r2SCAN predicts that Ag4Au3Ge (Immm) has a plasma energy ħω_p of 6.60 eV, a r.m.s. Fermi speed of 9.96 ×10⁵ m/s, a ρλ of 11.7 ×10⁻¹⁶ Ω m², a smallest principal plasma frequency of 5.72 eV, a plasma frequency along the direction where it is highest of 7.02 eV and a ρ × λ (best axis) of 10.5 ×10⁻¹⁶ Ω m².